First-principles data

Calculations on Hf₃SnO₂(AsO₄)₄ in Cm with r²SCAN yield a volume of the conventional unit cell (52 atoms) of 721.8 Å³.
Calculations on Nb₃VSe₆ in P6₃22 with PET-OMat-S (machine-learned potential) yield a volume of the unit cell of 408.8 Å³ and a number of atoms in the cell of 20.
Calculations on AgGa in Pm-3m with WC yield a unit-cell volume (2 atoms) of 33.97 Å³.
Calculations on Ca4TiSiO8 in Cmmm with GGA-PBEsol yield a conventional cell volume of 317.6 Å³ and a number of formula units Z of 2.
Calculations on Hf₂TiCrN₄ in I-4m2 with GGA-PBEsol yield a cell volume V of 165.3 Å³ and a number of formula units Z of 2.
With r2SCAN+rVV10, we obtain for LiAl(BH₄)₄ in I-4 a unit cell volume (Z = 2) of 385.4 Å³.
Calculations on Ag₈InGa₂ in Cm with MACE-MPA-0 (machine-learned potential) yield a unit cell volume of 398.7 Å³ and a number of formula units Z of 2.
With GGA-PBEsol, we obtain for ordered Sn₁.₅Si₂.₅C₃ in R3m a unit-cell volume (hexagonal axes) of 609.0 Å³, a number of atoms in the cell of 42 and a volume per atom of 14.50 Å³.